Calculated properties

Sc2PSe [#59] | HSE12 | unit-cell volume 155.0 Å³ | number of formula units Z 2
Hg5SSe2Te2 [#160] | PET-OMAD-S+D3(BJ) (machine-learned potential) | unit-cell volume (hexagonal axes, 30 atoms) 878.9 Å³
PdIn2 [#225] | r²SCAN | unit-cell volume (Z = 4) 261.4 Å³
NaMgP [#187] | AM05 | unit-cell volume (3 atoms) 72.00 Å³
La2Fe2In [#71] | r²SCAN | unit-cell volume 242.2 Å³ | number of atoms in the cell 10
C13H6S12 [#2] | r²SCAN+D3(BJ) | unit-cell volume (Z = 2) 932.7 Å³ | volume per atom 15.04 Å³
In2AlAs3 [#119] | PET-OMAD-S (machine-learned potential) | unit-cell volume 315.9 Å³ | number of atoms in the cell 12 | volume per atom 26.32 Å³
Ge2N2S [#139] | r²SCAN+SOC | unit-cell volume (10 atoms) 156.2 Å³
Sn2O(CN2) [Pccn] | r²SCAN+rVV10 | unit-cell volume (24 atoms) 392.6 Å³ | volume per atom 16.36 Å³
Cs8Au8OsI15Br8 [Cm] | r²SCAN+rVV10 | unit-cell volume (Z = 2) 3110 Å³
cubic indium(III) nitride | GFN1-xTB (tight binding) | unit-cell volume (8 atoms) 139.3 Å³
Ni2RuRe3O11F [#38] | r²SCAN | unit-cell volume (36 atoms) 386.3 Å³ | volume per atom 10.73 Å³